First-principles data

r2SCAN predicts that Ti8Al4CN3 [P-3m1, No. 164] has a nitrogen 2p occupation number per atom of 4.1 and a centroid of the occupied N 2p PDOS (EF = 0) of -5.50 eV.
r2SCAN+U predicts that Ba2NiRuO6 [R-3m] has a barium 5p occupation number per atom of 5.9, a centroid of the occupied Ba 5p PDOS (EF = 0) of -11.16 eV, a nickel 3d occupation number per atom of 8.2, a centroid of the occupied Ni 3d PDOS (EF = 0) of -3.41 eV, a ruthenium 4d occupation number per atom of 5.5 and a centroid of the occupied Ru 4d PDOS (EF = 0) of -4.85 eV.